| Compound | Symmetry | System | Method | Remark | Result |
|---|---|---|---|---|---|
| Co5Ti4V | P4/mmm | - | DFT-r2SCAN | - | real permittivity ε′ at 633 nm 14; absorptive part ε_2 of the complex permittivity for 633 nm light 20 |
| Ag5Al4Co6Rh | Fmm2 | - | DFT-HSE06 | doubtful: it includes the strain energy of another functional's geometry | formation energy from the elements -0.15 eV per atom |
| Ca3O7Ti2 | Cmc21 | n-type carriers | HSE06 + SOC | - | Seebeck coefficient (1e+18 cm⁻³ doping, 600 K) -644 μV/K; Seebeck coefficient (1e+19 cm⁻³ doping, 600 K) -446 μV/K; Seebeck coefficient (1e+20 cm⁻³ doping, 600 K) -249 μV/K; Seebeck coefficient (1e+21 cm⁻³ doping, 600 K) -69 μV/K |
| CaY2Au2 | P4/mbm | - | DFT-r2SCAN | - | incompressibility 68 GPa |
| Al4BaO7 | C2/c | - | DFT-r2SCAN | - | elastic shear modulus 51 GPa; elastic modulus 131 GPa |
| F7Li4Sc | F-43m | - | DFT-r2SCAN | - | lithium electric field gradient (V_zz) 0.031 ×10²¹ V/m²; EFG asymmetry (Li) 0.00; Li quadrupolar coupling constant C_Q (absolute value) 0.030 MHz; highest nuclear quadrupole resonance frequency of lithium 0.015 MHz; scandium electric field gradient (V_zz) 0.00 ×10²¹ V/m² |
| AuPd2Sn | Fm-3m | - | DFT-HSE06 | doubtful: it includes the strain energy of another functional's geometry | formation energy from the elements -0.52 eV per atom |
| C9H14O5 | P21 | - | r²SCAN+rVV10 | - | elastic tensor component C46 0.2 GPa |
| AlFeGa | Pmmm | - | DFT-r2SCAN | - | formation energy from the elements -0.17 eV per atom |
| Ir2TiV | Cmcm | - | r²SCAN + SOC | - | MAE/V 0.44 MJ/m³; magneto-crystalline anisotropy energy E_MCA 0.16 meV per magnetic atom |
| Au2Br9Cs3Pd | P-3m1 | - | r²SCAN+rVV10 | - | ε″ (interband, 3 eV) 2.7; ε″ (interband, 5 eV) 0.89 |
| AgLa2Sn3 | Fmmm | - | DFT-r2SCAN | - | silver electric field gradient (V_zz) 4.04 ×10²¹ V/m²; EFG asymmetry (Ag) 0.13 |